Calculated properties

Calculations on amorphous 28.2Nb₂O₅-48.7TiO₂-14.1WO₃-9SiO₂ (mol%) with r2SCAN+rVV10 (remark: a learned potential made the glass) yield a lattice vibrational entropy at 300 K of 2.23 k_B per atom and a zero-point energy (ZPE) of 75.4 meV per atom.
With r²SCAN, we obtain for amorphous La44Ti26Ca24W6 (at.%) (remark: a learned potential made the glass; the alloy has partly unmixed) a lattice vibrational entropy at 300 K of 5.57 k_B per atom and a zero-point energy (ZPE) of 20.3 meV per atom.
With r²SCAN, we obtain for amorphous Ti58Ca24Si12W6 (remark: a learned potential made the glass; the alloy has partly unmixed) a lattice vibrational entropy at 300 K of 3.90 k_B per atom and a zero-point energy (ZPE) of 33.6 meV per atom.
Calculations on amorphous W50Si10B40 (at.%) with r²SCAN (remark: a learned potential made the glass) yield a lattice vibrational entropy at 300 K of 2.83 k_B per atom and a zero-point energy (ZPE) of 61.0 meV per atom.
With r²SCAN, we obtain for amorphous Cu56B22P22 (at.%) (remark: a learned potential made the glass) a lattice vibrational entropy at 300 K of 3.43 k_B per atom and a zero-point energy (ZPE) of 49.6 meV per atom.
With r2SCAN+rVV10, we obtain for amorphous (Ta2O5)0.291(La2O3)0.283(HfO2)0.425 (remark: a learned potential made the glass) a lattice vibrational entropy at 300 K of 2.67 k_B per atom and a zero-point energy (ZPE) of 64.1 meV per atom.
With r2SCAN+rVV10, we obtain for amorphous Hf0.5La0.39Si0.11O1.182N0.415 (remark: a learned potential made the glass) a lattice vibrational entropy at 300 K of 2.68 k_B per atom and a zero-point energy (ZPE) of 64.6 meV per atom.
With r2SCAN+rVV10, we obtain for amorphous As30Ge18Te52 (remark: a learned potential made the glass) a lattice vibrational entropy at 300 K of 5.41 k_B per atom and a zero-point energy (ZPE) of 22.3 meV per atom.
Calculations on amorphous Ge20Sb22Se43S15 (at.%) with r2SCAN+rVV10 (remark: a learned potential made the glass) yield a lattice vibrational entropy at 300 K of 4.87 k_B per atom and a zero-point energy (ZPE) of 27.4 meV per atom.
With r2SCAN+rVV10, we obtain for amorphous Si52Al48 oxynitride with 16% N (remark: a learned potential made the glass) a lattice vibrational entropy at 300 K of 1.56 k_B per atom and a zero-point energy (ZPE) of 99.6 meV per atom.
Calculations on amorphous (Ta2O5)0.8(Bi2O3)0.2 with r2SCAN+rVV10 (remark: a learned potential made the glass) yield a lattice vibrational entropy at 300 K of 2.63 k_B per atom and a zero-point energy (ZPE) of 68.1 meV per atom.
With r2SCAN+rVV10, we obtain for amorphous (In2O3)0.481(ZnO)0.519 (remark: a learned potential made the glass) a lattice vibrational entropy at 300 K of 2.78 k_B per atom and a zero-point energy (ZPE) of 58.4 meV per atom.